{"compound": "TaMn", "space_group": "I4₁/amd, No. 141", "method": "r2SCAN", "density [g/cm³]": 12.78, "energy above competing phases [meV/atom]": 120, "cohesive energy [eV/atom]": 5.60, "states at Fermi level [per eV per atom]": 0.59}
{"compound": "Sc₆Ga₂CO", "space_group": "Fm3̄m, No. 225", "method": "r2SCAN", "states at the Fermi level [per eV per atom]": 0.44}
{"compound": "ZnFeAlO₄", "space_group": "Imma, No. 74", "system": "absolute temperature 600 K", "method": "r2SCAN+U", "lattice thermal conductivity [W/(m K)]": 9.6, "isotopically pure lattice thermal conductivity [W/(m K)]": 9.7, "lattice thermal conductivity in 100 nm grains [W/(m K)]": 6.1, "lattice thermal diffusivity [mm²/s]": 2.6, "isochoric heat capacity [MJ/(m³ K)]": 3.76, "heat capacity weighted anharmonic linewidth percent of frequency": 3.0}
{"compound": "La₂Pt₆Si", "space_group": "P3̄m1, No. 164", "method": "r2SCAN", "bulk modulus [GPa]": 158}
{"compound": "R-3m KLaTe2(10-14) on F-43m AgI(110)", "method": "r2SCAN+rVV10", "work of separation [J/m²]": 0.46, "shortest distance across [Å]": 2.73, "interface dipole [eV]": -1.03}
{"compound": "TlCuCr₄Se₈", "space_group": "F4̄3m, No. 216", "method": "r2SCAN", "energy of formation [eV/atom]": -0.70}
{"compound": "C₂₂H₁₄BrN₃", "space_group": "Cc, No. 9", "method": "HSE06", "theoretical band gap [eV]": 3.16}
{"compound": "Ir₂ZnB₂", "space_group": "I4/mmm, No. 139", "method": "r2SCAN", "plasma energy [eV]": 2.9, "root mean square Fermi speed [×10⁶ m/s]": 0.54, "states of both spins at Fermi level [per eV per atom]": 0.12, "electron phonon coupling lambda": 0.11, "transport electron phonon coupling": 0.09, "phonon energy below which half of the transport coupling lies [meV]": 16}
{"compound": "NbGa₃(101) on TiSe₂(0001)", "method": "r2SCAN+rVV10", "work of separation [J/m²]": 1.02, "shortest distance across [Å]": 2.40, "contact potential [eV]": -0.90}
{"compound": "Sc₄N₂S₃", "space_group": "C2/m, No. 12", "system": "absolute temperature 600 K", "method": "r2SCAN", "median free path (heat carriers) [nm]": 16, "median speed (heat carriers) [km/s]": 3.7, "median lifetime (heat carriers) [ps]": 3.8}
{"compound": "BaCu2SiSe3S", "space_group": "P1", "method": "r2SCAN+rVV10", "hole mass (at 15° from the normal to the ac plane) [m_e]": 0.53, "hole mass (at 7° from [101]) [m_e]": 1.6, "hole mass (at 16° from [10−1]) [m_e]": 1.6}
{"compound": "KAgSeF₆", "space_group": "P312, No. 149", "method": "r2SCAN", "field gradient Vzz (Se) [×10²¹ V/m²]": -0.60, "field gradient's asymmetry (Se)": 0.00, "field gradient Vzz (F) [×10²¹ V/m²]": 12.7, "field gradient's asymmetry (F)": 0.28}
{"compound": "K₃Pr₂TbSe₆", "space_group": "C2/m, No. 12", "method": "r2SCAN+rVV10", "electron density of states mass [m_e]": 1.3, "effective density of conduction states at 300 K [per cm³]": 3.9e+19, "distance to the next conduction band [eV]": 0.35, "hole mass [m_e]": 0.74, "hole density of states mass [m_e]": 1.4, "effective density of valence states at 300 K [per cm³]": 4e+19}
{"compound": "neodymium oxyfluoride (NdOF)", "space_group": "Pnma, No. 62", "method": "r2SCAN", "isochoric specific heat at 298 K [J/(g K)]": 0.355}
{"compound": "ordered Sr₀.₅Ca₀.₅O₂", "space_group": "C2, No. 5", "method": "r2SCAN", "highest polar longitudinal frequency [cm-1]": 886}
{"compound": "ordered Cd₀.₂₅Zn₀.₇₅Se", "space_group": "P4̄m2, No. 115", "system": "antisite selenium on the zinc sublattice, 1d position, fractional coordinates 0, 0, 0.5", "method": "r2SCAN+rVV10 with HSE06 band edges", "transition level above valence band (+2/+1) [eV]": 0.16, "transition level below conduction band (+2/+1) [eV]": 1.95, "transition level above valence band (+1/0) [eV]": 0.63, "transition level below conduction band (+1/0) [eV]": 1.48, "transition level above valence band (0/-1) [eV]": 1.69, "transition level below conduction band (0/-1) [eV]": 0.42}
{"compound": "Ti₄PdCu", "space_group": "Cmmm, No. 65", "method": "r2SCAN", "colour CIELAB (L*)": 83, "colour CIELAB (a*)": -2, "colour CIELAB (b*)": 3, "colour CIELAB (C*)": 3}
{"compound": "RbNiAsCl6", "space_group": "P312", "method": "r2SCAN+U+rVV10", "electron density of states mass [m_e]": 15, "effective density of conduction states at 300 K [per cm³]": 1.4e+21, "distance to the next conduction band of its spin [eV]": 0.02, "distance to the conduction bottom of the other spin [eV]": 0.84, "hole mass [m_e]": 13, "hole density of states mass [m_e]": 11}
{"compound": "Mg₈B₅N₁₀I", "space_group": "Imma, No. 74", "system": "magnesium vacancy, 8i site at (0.2, 0.25, 0.03), under the growth conditions most favorable for the defect", "method": "r2SCAN with HSE06 band edges", "formation energy with Fermi level in mid gap [eV]": 4.64}
{"compound": "BaPd2PtGa4", "space_group": "R-3m", "method": "r2SCAN", "energy of formation [eV/atom]": -0.62}
{"compound": "Ba₃Si₄", "space_group": "P4₂/mnm, No. 136", "system": "p-type conduction", "method": "HSE06 + spin-orbit coupling", "Seebeck coefficient at 600 K (doping 1e+18 per cm³) [μV/K]": -142, "Seebeck coefficient at 600 K (doping 1e+19 per cm³) [μV/K]": 151, "Seebeck coefficient at 600 K (doping 1e+20 per cm³) [μV/K]": 292, "Seebeck coefficient at 600 K (doping 1e+21 per cm³) [μV/K]": 116}
{"compound": "Ag2MgSnTe4", "space_group": "I-4", "method": "GW (G0W0@r2SCAN)", "theoretical band gap [eV]": 1.19}
{"compound": "Cu₂In₂Se₃S", "space_group": "C2, No. 5", "method": "r2SCAN", "bulk modulus [GPa]": 64}
{"compound": "Rb₃Re₂OBr₁₀", "space_group": "I4/mmm, No. 139", "method": "r2SCAN+rVV10", "energy of formation [eV/atom]": -1.15}
{"compound": "CdHF", "space_group": "Fmmm, No. 69", "method": "r2SCAN+rVV10", "theoretical least direct gap [eV]": 0.35}
{"compound": "CsYIn₂Cl₆", "space_group": "R3, No. 146", "method": "r2SCAN+rVV10", "mean electron mass [m_e]": 0.97}
{"compound": "MgIn₂GeO₆", "space_group": "R3, No. 146", "method": "r2SCAN", "bulk over shear modulus": 1.90, "longitudinal sound speed [km/s]": 6.63, "transverse sound speed [km/s]": 3.69, "mean sound speed [km/s]": 4.11, "Debye temperature [K]": 550, "minimum lattice thermal conductivity [W/(m K)]": 1.6}
{"compound": "TlCu2O2", "space_group": "Imma", "method": "r2SCAN", "energy of formation [eV/atom]": -0.67}
{"compound": "Ga2SiS", "space_group": "I-42d", "system": "(110) surface, 7.8 Å film", "method": "PBEsol+D3(BJ)", "surface ionization energy [eV]": 5.15}
{"compound": "ScAu", "space_group": "P2₁/m, No. 11", "method": "r2SCAN", "remark": "metallic, and in good metals electrons carry most of the heat", "bulk over shear modulus": 3.82, "longitudinal sound speed [km/s]": 3.69, "transverse sound speed [km/s]": 1.63, "mean sound speed [km/s]": 1.84, "Debye temperature [K]": 202, "minimum lattice thermal conductivity [W/(m K)]": 0.53}
{"compound": "ZnRhF₆", "space_group": "P3̄1c, No. 163", "method": "r2SCAN", "field gradient Vzz (F) [×10²¹ V/m²]": 18.2, "field gradient's asymmetry (F)": 0.13}
{"compound": "Ba2OBrF", "space_group": "P3m1", "method": "r2SCAN+rVV10", "mean electron mass [m_e]": 0.46}